| crystal | space group | method | average longitudinal optical (LO) phonon energy [meV] |
|---|---|---|---|
| ZrCu2TeSeS | C2/m | DFT (r2SCAN) | 25 |